First-principles data

Calculations on Rh₇Zr₁₁ (P1, no. 1) with r2SCAN meta-GGA yield a net magnetisation of 0.00 μB per formula unit.

Calculations on Mg₁₃Tm₄Nd₃ (Pmm2, no. 25) with r2SCAN meta-GGA (remark: 4f moments left out) yield a total magnetic moment per formula unit of 0.00 μB.

With DFT (PBEsol), we obtain for Ni₃IrCo₅ (P31m, no. 157) (remark: another spin order may be lower) a total spin moment of 10.01 μB per formula unit.

With r2SCAN meta-GGA, we obtain for Nb₈La₃O₂₄ (Pmm2, no. 25) a total magnetic moment of 0.00 μB per formula unit.

Calculations on Sc₂C₃O₉ (R32, no. 155) with r2SCAN meta-GGA yield a magnetic moment per formula unit of 0.00 μB.

Calculations on NiCo₃Fe (Pmm2, no. 25) with DFT (PBEsol) (remark: not the ground state; doubtful: the cells may be in different spin or electronic states, so their differences needn't come from the stated change) yield a magnetic moment of 2.48 μB per formula unit.

Calculations on ZnGeAs₂ (P-4m2, no. 115) with r2SCAN meta-GGA yield a net moment per formula unit of 0.00 μB.

With HSE06 hybrid DFT, we obtain for CoDySi (P4/nmm, no. 129) (remark: another spin order may be lower) a magnetic moment of 5.29 μB/formula unit.